r²SCAN predicts that Sc2N (space group R-3m) has a cell volume (hexagonal axes, Z = 3) of 143.6 Å³ and a volume per atom of 15.96 Å³.
r²SCAN predicts that CeAuCd (space group P-62m) has a cell volume of 221.1 Å³ and a number of formula units Z of 3.
r²SCAN+rVV10 predicts that CaHg2Cd2O5HF (space group C2/m) has a unit cell volume of 682.6 Å³, a number of formula units Z of 4 and a volume per atom of 14.22 Å³.
r²SCAN predicts that Al13Gd9Ca3Si7O44N4 (space group C2) has a unit-cell volume of 1741 Å³ and a number of formula units Z of 2.
PET-OMAD-S (machine-learned potential) predicts that Al2In3As2Sb3 (space group Imm2) has a cell volume of 591.6 Å³ and a number of formula units Z of 2.
RPBE predicts that Ni2SeS (space group P-6m2) has a volume of the unit cell of 59.41 Å³ and a number of formula units Z of 1.
r²SCAN predicts that NaIr2B2 (space group Fddd) has a cell volume V of 570.4 Å³ and a number of atoms in the cell of 40.
r²SCAN+D3(BJ) gives Ag2IrBr6 (space group R-3) a unit-cell volume (hexagonal axes) of 703.5 Å³, a number of atoms in the cell of 27 and a volume per atom of 26.06 Å³.
LDA+U predicts that TiZrBa2O6 (space group Fm-3m) has a unit cell volume (40 atoms) of 530.5 Å³.
r²SCAN gives Sc2Ca4O5 (space group P-3m1) a unit cell volume of 158.6 Å³ and a number of formula units Z of 1.
MS-PBEl gives Ir2Nb5Ta (space group I4/mmm) a cell volume (16 atoms) of 269.6 Å³.
r²SCAN+rVV10 gives bcc thallium metal a volume of the unit cell of 58.06 Å³ and a number of atoms in the cell of 2.
r²SCAN+rVV10 predicts that KNb3O4N2 (space group Amm2) has a cell volume (20 atoms) of 314.2 Å³ and a volume per atom of 15.71 Å³.
r²SCAN predicts that Pt4GeTe5 (space group R-3m) has a unit cell volume (hexagonal axes) of 660.2 Å³ and a number of atoms in the cell of 30.
HSE gives SnSi3O8 (space group P-4) a unit-cell volume of 199.6 Å³ and a number of atoms in the cell of 12.
HISS gives GaB4NP4 (space group R3m) a cell volume (hexagonal axes) of 354.3 Å³ and a number of atoms in the cell of 30.